| Compound | Symmetry | System | Theory | Remark | Result |
|---|---|---|---|---|---|
| Ca3Ge2P4 | P21/c | P vacancy, site 4e at 0.0 0.56 0.75 | HSE06 | further charges may be stable | transition level above valence band (+1/0) 1.34 eV; transition level below conduction band (+1/0) 0.04 eV |
| α-germanium | - | Sn-vacancy complex (Sn_Ge–V_Ge) | HSE06 | - | transition level above valence band (-1/-2) 0.34 eV; transition level below conduction band (-1/-2) 0.41 eV |
| MgGa4O7 | No. 15 | Al atom occupying a Mg lattice site (Al_Mg) | HSE06 | - | transition level above valence band (+1/0) 4.47 eV; transition level below conduction band (+1/0) 0.04 eV |
| VOF3 | P21/c | O on F's site, site 4e at 0.15 0.64 0.05 | HSE06 | - | transition level above valence band (+2/+1) 2.14 eV; transition level below conduction band (+2/+1) 3.26 eV; transition level above valence band (+1/0) 2.22 eV; transition level below conduction band (+1/0) 3.18 eV; transition level above valence band (0/-1) 3.19 eV; transition level below conduction band (0/-1) 2.21 eV |
| ZnBe3Se4 | No. 215 | Be-site vacancy (V_Be) | r2SCAN with HSE06 band edges | - | transition level above valence band (-1/-2) 1.24 eV; transition level below conduction band (-1/-2) 2.32 eV |
| La3SbO3 | No. 12 | Sb antisite on the O site (Sb_O), on the 4i (0.06, 0, 0.2) site | r2SCAN with HSE06 band edges | further charges may be stable | transition level above valence band (0/-1) 0.01 eV; transition level below conduction band (0/-1) 1.29 eV |
| ordered Hf0.25Zr0.75O2 | No. 121 | O self-interstitial (O_i) | r2SCAN with HSE06 band edges | further charges may be stable | transition level above valence band (0/-2) 2.23 eV; transition level below conduction band (0/-2) 3.60 eV |
| ZnIn2SnP4 | No. 121 | Li atom occupying a Zn lattice site (Li_Zn) | r2SCAN with HSE06 band edges | - | transition level above valence band (0/-1) 0.03 eV; transition level below conduction band (0/-1) 1.42 eV |
| stannite Cu2HgGeS4 | - | Mg atom occupying a Cu lattice site (Mg_Cu) | r2SCAN with HSE06 band edges | further charges may be stable | transition level above valence band (+1/0) 1.08 eV; transition level below conduction band (+1/0) 0.01 eV |
| RbNa2TmF6 | R3 | substitutional holmium on the sodium site, site 3a at 0 0 0.22 | r2SCAN with HSE06 band edges | 4f levels left out | transition level above valence band (0/-1) 8.46 eV; transition level below conduction band (0/-1) 0.06 eV |
| La2Si2O7 (lanthanum disilicate) | No. 12 | Cl atom occupying an O lattice site (Cl_O), crystallographic position 8j, x/a = 0.23, y/b = 0.14, z/c = 0.23 | HSE06 | - | transition level above valence band (+1/-1) 4.68 eV; transition level below conduction band (+1/-1) 1.54 eV |
| wurtzite beryllium oxide | - | Li–H complex (Li_Be–H_i) | PBE0 | - | transition level above valence band (+1/0) 0.51 eV; transition level above valence band (0/-2) 6.70 eV |
| stannite Cu2HgSiTe4 | No. 121 | Mg atom occupying a Cu lattice site (Mg_Cu) | HSE06 | - | transition level above valence band (+1/0) 0.84 eV; transition level below conduction band (+1/0) 0.00 eV |
| Ba5SrO6 | No. 12 | La atom occupying a Ba lattice site (La_Ba), 4g site at (0, 0.34, 0) | r2SCAN with HSE06 band edges | further charges may be stable | transition level above valence band (+1/0) 3.48 eV; transition level below conduction band (+1/0) 0.00 eV |
| bismuthinite (bismuth sulfide) | No. 62 | Zr atom occupying a Bi lattice site (Zr_Bi), on the 4c site with fractional coordinates (0.01, 0.25, 0.17) | DD-RSH-CAM | further charges may be stable | transition level above valence band (+2/+1) 0.24 eV; transition level below conduction band (+2/+1) 1.69 eV; transition level above valence band (+1/-1) 1.91 eV; transition level below conduction band (+1/-1) 0.02 eV |
| Aurivillius-phase Bi2W2O9 | No. 60 | O-site vacancy (V_O), Wyckoff position 8d at (0.25, 0.01, 0.41) | DD-RSH-CAM | further charges may be stable | transition level above valence band (+2/0) 3.23 eV; transition level below conduction band (+2/0) 0.95 eV |
| AgCu2NbSe4 | No. 111 | Cu antisite on the Nb site (Cu_Nb) | DD-RSH-CAM | - | transition level above valence band (+1/0) 0.35 eV; transition level below conduction band (+1/0) 2.12 eV; transition level above valence band (0/-1) 0.94 eV; transition level below conduction band (0/-1) 1.52 eV; transition level above valence band (-1/-2) 1.60 eV; transition level below conduction band (-1/-2) 0.86 eV |
| diamond cubic silicon | - | Au–B complex (Au_Si–B_Si) | r2SCAN | at or just beyond a band edge in HSE06 | transition level above valence band (+2/+1) -0.18 eV |
| orthorhombic barium orthosilicate | No. 62 | Si-site vacancy (V_Si) | HSE06 | further charges may be stable | transition level above valence band (0/-2) 2.82 eV; transition level below conduction band (0/-2) 3.60 eV; transition level above valence band (-2/-4) 3.21 eV; transition level below conduction band (-2/-4) 3.21 eV |
| PtF4 | Fdd2 | O on F's site, site 16b at 0.12 0.09 0.26 | r2SCAN with HSE06 band edges | - | transition level above valence band (+1/0) 0.50 eV; transition level below conduction band (+1/0) 2.93 eV; transition level above valence band (0/-1) 2.71 eV; transition level below conduction band (0/-1) 0.72 eV |
| CdZn2S3 | Cc | S vacancy, site 4a at 0.14 0.26 0.87 | r2SCAN with HSE06 band edges | further charges may be stable | transition level above valence band (+2/0) 1.51 eV; transition level below conduction band (+2/0) 1.31 eV |
| K3B6O10Br | No. 160 | Si atom occupying a B lattice site (Si_B), Wyckoff 9b, (x, y, z) = (0.25, 0.75, 0.34) | r2SCAN with HSE06 band edges | - | transition level above valence band (+1/-1) 5.01 eV; transition level below conduction band (+1/-1) 1.64 eV |
| cubic Sc2O3 | Ia-3 | Al on Sc's site next to Mg on Sc's site | PBE0 | - | transition level above valence band (0/-1) 1.33 eV |
| In2AlN3 | No. 36 | Mg atom occupying an Al lattice site (Mg_Al) | DD-RSH-CAM | further charges may be stable | transition level above valence band (0/-1) 0.83 eV; transition level below conduction band (0/-1) 1.49 eV |